Calculated properties

Formula	Space group	Case	Theory	Average effective mass of holes with the HSE06 hybrid functional [m_e]
monoclinic AgAlBeMgTe$_{4}$	#7	carriers: holes	HSE06 with spin-orbit coupling where it matters, averaged at 300 K, over all directions	0.59